First-principles data

According to PBEsol, In2Ti9N8 (space group #166) has an atomic volume of 11 Å³/atom.
At the HSE06 level, Ta4ReWMnCr (space group #6) (2 + 2 superlattice) shows an atomic volume of 15 Å³/atom.
At the optB88-vdW level, SrZnAl2O5 (space group #5) shows an atomic volume of 12 Å³/atom.
According to PBEsol, Co4AgZn5 (space group #123) has an atomic volume of 12 Å³/atom.